Calculated properties

MgZnO2 (space group P4/nmm), 4 + 4 superlattice; PBEsol; atomic volume: 9.6 Å^3/atom
ZrVSi on Ge(110); r2SCAN with HSE06 band edges (remark: this method failed its lab check); n-type SBH: 0.49 eV; p-type SBH: 0.16 eV
KHfO3 (space group C2/m); MACE-MPA-0 (machine-learned potential); G_H: 42.68 GPa; Hill-averaged Young's modulus: 111.5 GPa; polycrystalline Poisson's ratio ν (Hill average): 0.306; longitudinal sound speed in the polycrystalline material: 5.039 km s⁻¹; polycrystalline transverse sound velocity: 2.663 km s⁻¹; Debye characteristic temperature from elastic data: 362.1 K
In2HfSc9 (space group #123); r2SCAN; theoretical electronic band gap: 0.00 eV
Zn3Ni2Yb (space group #191); r2SCAN; interband ε_2 at 0.5 eV: 106; interband ε_2 at 0.75 eV: 58; interband ε_2 at 1 eV: 37; interband ε_2 at 1.25 eV: 20; interband ε_2 at 1.5 eV: 14; interband ε_2 at 2 eV: 12
Bi2Ge3O9 (space group #176); r2SCAN; bulk modulus K: 50 GPa
KB2AsO6 (space group #148), on the lattice of KB2SbO6; DD-PBE0; theoretical electronic band gap: 6.45 eV
RuCo2Hf3 (space group #123); r2SCAN; zz component of the Co electric-field-gradient tensor in its principal axis system: -0.10 ×10²¹ V/m²; η_Q(Co): 0.00; absolute value of eQV_zz/h at the cobalt nucleus: 1.03 MHz; Co NQR frequency ν_NQR (highest line): 0.220 MHz
GaCsTe2 (space group #122); r2SCAN; total magnetic moment per atom: 0.00 μB/atom
Er3PrLi4Te8 (space group #166); r2SCAN+rVV10; E_f: -1.51 eV atom⁻¹
Y5O10Se2Cl3 (space group #12); r2SCAN; energy above hull (E_hull): 5 meV per atom; E_coh: 5.74 eV atom⁻¹; theoretical density: 4.47 g/cm3
Rh6RuCr (space group #123); r2SCAN; zz component of the Cr electric-field-gradient tensor in its principal axis system: -0.65 ×10²¹ V/m²; η_Q(Cr): 0.00; absolute value of eQV_zz/h at the chromium nucleus: 2.35 MHz; Cr NQR frequency ν_NQR (highest line): 1.18 MHz; zz component of the Ru electric-field-gradient tensor in its principal axis system: 2.11 ×10²¹ V/m²; η_Q(Ru): 0.00
MgBi2S4 (space group #12); r2SCAN; shear modulus G: 13.6 GPa; E-modulus: 35.8 GPa; Poisson's ratio (μ): 0.32; theoretical density: 5.55 g/cm3; bulk modulus under hydrostatic loading: 29.9 GPa; universal anisotropy factor A_U: 14
CdHgSeS(11-20) surface (space group #160); r2SCAN; valence band maximum below the vacuum level: 5.84 eV
AlCu2Sc8 (space group #12); r2SCAN; resistivity × MFP, worst axis: 58.8 ×10⁻¹⁶ Ω m²
PbRa2F6 (space group #71); r2SCAN; energy above hull (E_hull): 13 meV per atom; E_coh: 4.78 eV atom⁻¹; theoretical density: 7.07 g/cm3; ΔE_f with SOC: -3.509 eV atom⁻¹
CuAu-ordered Ga0.5Al0.5As (space group #115); HSEsol; atomic volume: 22.4 Å^3/atom
hexagonal InFeO3; r2SCAN+U; largest atomic magnetic moment: 3.84 μ_B; μ_0M: 0.00 T; energy of the lowest non-ferromagnetic order relative to the ferromagnetic state: -190 meV per magnetic atom
IrCdKCl6 (space group #149); r2SCAN+rVV10; band gap pressure coefficient: -30.1 meV/GPa; theoretical volumetric deformation potential of the energy gap: 0.58 eV; theoretical hydrostatic deformation potential of the lowest direct gap (dE/d ln V): 0.36 eV; bulk modulus under hydrostatic loading: 19.4 GPa
GaIn4As4Sb (space group #119), +1.5% biaxial strain in the (001) plane; HSE06; theoretical smallest direct gap: 0.187 eV; energy relative to the unstrained structure: 3.227 meV per atom; average in-plane stress (tensile positive): 1.190 GPa
cubic diiridium phosphide (111)/tetragonal calcium tungstate (101); r2SCAN+rVV10 (remark: this method failed a lab check: work of separation); work of interfacial separation: 0.77 J m-2
a-Ga–Ge–Te (8 at.% Ga, 14 at.% Ge and 78 at.% Te); r2SCAN+rVV10 (remark: a learned potential made the glass; this method failed its lab check; its conductivities tend to be low); κ at 300 K in the Allen-Feldman model: 0.128 W m-1 K-1; thermal diffusivity at 300 K: 0.112 mm²/s
Sc2AsSe (space group #194); r2SCAN; spectral reflectance R(λ) at 450 nm: 30 %; spectral reflectance R(λ) at 550 nm: 30 %; spectral reflectance R(λ) at 633 nm: 30 %; spectral reflectance R(λ) at 650 nm: 30 %
Al2CaTe4 (space group #125), p-type transport; r2SCAN+SOC; thermopower at 600 K for a doping level of 1e+18 cm⁻³: 628 μV/K; thermopower at 600 K for a doping level of 1e+19 cm⁻³: 430 μV/K; thermopower at 600 K for a doping level of 1e+20 cm⁻³: 236 μV/K; thermopower at 600 K for a doping level of 1e+21 cm⁻³: 83 μV/K